Calculated properties

At the r2SCAN+rVV10 level, AlNPr3 [Pm-3m, cubic] shows an average QTAIM charge of Pr of 1.26 e, an average QTAIM charge of Al of -1.87 e and an average QTAIM charge of N of -1.90 e.

At the r2SCAN level, Ir3NiSb4Sr2 [P-4m2, tetragonal] shows an average QTAIM charge of Sr of 1.42 e, an average QTAIM charge of Ni of -0.16 e, an average QTAIM charge of Ir of -1.19 e and an average QTAIM charge of Sb of 0.22 e.

According to r2SCAN, Pd2Zr3 [P4/mbm, tetragonal] has an average QTAIM charge of Zr of 1.19 e and an average QTAIM charge of Pd of -1.79 e.

At the r2SCAN level, CaY2Rh2 [P4/mbm] shows an average QTAIM charge of Ca of 1.14 e, an average QTAIM charge of Y of 1.52 e and an average QTAIM charge of Rh of -2.09 e.

According to r2SCAN+U, β-MnNa2O7P2 has an average QTAIM charge of Na of 0.90 e, an average QTAIM charge of Mn of 1.61 e, an average QTAIM charge of P of 3.86 e and an average QTAIM charge of O of -1.59 e.

At the r2SCAN+rVV10 level, Cl7Nb3Te [P-3m1, trigonal] shows an average QTAIM charge of Nb of 1.56 e, an average QTAIM charge of Te of -0.37 e and an average QTAIM charge of Cl of -0.62 e.

At the r2SCAN level, BaNiZn [Pnma] shows an average QTAIM charge of Ba of 1.14 e, an average QTAIM charge of Ni of -0.60 e and an average QTAIM charge of Zn of -0.54 e.

At the r2SCAN level, Ga7InSn2 [Cmmm, orthorhombic] shows an average QTAIM charge of In of 0.30 e, an average QTAIM charge of Ga of -0.06 e and an average QTAIM charge of Sn of 0.07 e.

At the r2SCAN level, AlCdF6Na [Pnma, orthorhombic] shows an average QTAIM charge of Na of 0.92 e, an average QTAIM charge of Cd of 1.53 e, an average QTAIM charge of Al of 2.64 e and an average QTAIM charge of F of -0.85 e.

According to r2SCAN, Pd13Ge2 [P-1] has an average QTAIM charge of Pd of -0.10 e and an average QTAIM charge of Ge of 0.64 e.

According to r2SCAN, GaPtTh [P-62m, hexagonal] has an average QTAIM charge of Th of 1.80 e, an average QTAIM charge of Pt of -1.78 e and an average QTAIM charge of Ga of -0.02 e.

At the r2SCAN+rVV10 level, BaBi2F12 [P1] shows an average QTAIM charge of Ba of 1.79 e, an average QTAIM charge of Bi of 3.01 e and an average QTAIM charge of F of -0.65 e.

At the r2SCAN level, C2InSnTa4 [P-6m2, hexagonal] shows an average QTAIM charge of Ta of 1.31 e, an average QTAIM charge of In of -0.52 e, an average QTAIM charge of Sn of -0.66 e and an average QTAIM charge of C of -2.03 e.

According to r2SCAN, K2O5OsSr [Immm, orthorhombic] has an average QTAIM charge of K of 0.83 e, an average QTAIM charge of Sr of 1.65 e, an average QTAIM charge of Os of 2.55 e and an average QTAIM charge of O of -1.17 e.

At the r2SCAN level, Ag5CaSn2 [Immm, orthorhombic] shows an average QTAIM charge of Ca of 1.44 e, an average QTAIM charge of Ag of -0.25 e and an average QTAIM charge of Sn of -0.08 e.

According to r2SCAN+rVV10, K2Te2Tl [Ibam, orthorhombic] has an average QTAIM charge of K of 0.80 e, an average QTAIM charge of Tl of 0.28 e and an average QTAIM charge of Te of -0.95 e.

At the r2SCAN level, Cs2F12Ga3Li [R-3m, rhombohedral] shows an average QTAIM charge of Cs of 0.95 e, an average QTAIM charge of Li of 0.93 e, an average QTAIM charge of Ga of 2.21 e and an average QTAIM charge of F of -0.79 e.

At the r2SCAN+rVV10 level, Cl4Np2O3 [P-1, triclinic] shows an average QTAIM charge of Np of 2.65 e, an average QTAIM charge of O of -1.00 e and an average QTAIM charge of Cl of -0.57 e.

At the r2SCAN+rVV10 level, CrInTe4 [C2/m, monoclinic] shows an average QTAIM charge of In of 0.74 e, an average QTAIM charge of Cr of 0.96 e and an average QTAIM charge of Te of -0.43 e.

According to r2SCAN+rVV10, AgScTe2 [R3m, rhombohedral] has an average QTAIM charge of Ag of 0.17 e, an average QTAIM charge of Sc of 1.69 e and an average QTAIM charge of Te of -0.93 e.

At the r2SCAN level, HfVP [Pnma] shows an average QTAIM charge of Hf of 1.37 e, an average QTAIM charge of V of 0.57 e and an average QTAIM charge of P of -1.95 e.

According to r2SCAN+U, Co3F12Na5 [P-62m, hexagonal] has an average QTAIM charge of Na of 0.91 e, an average QTAIM charge of Co of 1.69 e and an average QTAIM charge of F of -0.80 e.

At the r2SCAN level, MgPd14Cu [Amm2] shows an average QTAIM charge of Mg of 1.62 e, an average QTAIM charge of Pd of -0.12 e and an average QTAIM charge of Cu of 0.13 e.

At the r2SCAN level, CuGa3Nb2 [P63/mmc, hexagonal] shows an average QTAIM charge of Nb of 0.68 e, an average QTAIM charge of Cu of -0.46 e and an average QTAIM charge of Ga of -0.30 e.

According to r2SCAN, ScIr2Ga [P4/mmm] has an average QTAIM charge of Sc of 1.62 e, an average QTAIM charge of Ir of -1.10 e and an average QTAIM charge of Ga of 0.59 e.

According to r2SCAN+U, CdF6Mo [R-3, rhombohedral] has an average QTAIM charge of Cd of 1.57 e, an average QTAIM charge of Mo of 2.66 e and an average QTAIM charge of F of -0.71 e.

According to r2SCAN, BaRh2Zn3 [Cmcm, orthorhombic] has an average QTAIM charge of Ba of 1.24 e, an average QTAIM charge of Rh of -0.77 e and an average QTAIM charge of Zn of 0.10 e.

According to r2SCAN, Ce2Li6N6U [P-31m, trigonal] has an average QTAIM charge of Li of 0.86 e, an average QTAIM charge of Ce of 1.90 e, an average QTAIM charge of U of 2.29 e and an average QTAIM charge of N of -1.87 e.

At the r2SCAN level, Cu2MgZr [P63/mmc, hexagonal] shows an average QTAIM charge of Mg of 1.52 e, an average QTAIM charge of Zr of 1.37 e and an average QTAIM charge of Cu of -1.44 e.

At the r2SCAN level, Pd2Si4Y3 [C2/m, monoclinic] shows an average QTAIM charge of Y of 1.76 e, an average QTAIM charge of Pd of -1.42 e and an average QTAIM charge of Si of -0.62 e.

At the r2SCAN level, IrVZn2 [F-43m, cubic] shows an average QTAIM charge of V of 1.14 e, an average QTAIM charge of Ir of -1.58 e and an average QTAIM charge of Zn of 0.22 e.

According to r2SCAN, MnNi4V [C2/m, monoclinic] has an average QTAIM charge of V of 1.04 e, an average QTAIM charge of Mn of 0.50 e and an average QTAIM charge of Ni of -0.38 e.